Computed values

| compound | space group | theory | result |
|---|---|---|---|
| hexagonal KS (potassium sulfide) | P-62m | PBE | unit cell volume (12 atoms) 377.9 Å³; volume per atom 31.49 Å³ |
| orthorhombic Sr-Sc-Sn compound Sr2ScSn2 | Cmmm | r²SCAN | volume of the conventional unit cell (20 atoms) 654.2 Å³ |
| cubic Li-Sc-Tc compound LiSc2Tc | Fm-3m | r²SCAN | unit-cell volume 283.5 Å³; number of formula units Z 4 |
| orthorhombic Ta3TiSi4 (tantalum titanium silicide) | Fmmm | PBE | conventional cell volume 498.9 Å³; number of atoms in the cell 32 |